Mo2S6Zr (Cm, #8) | PBE+D3(BJ) | unit cell volume: 328.6 Å³ | number of formula units Z: 2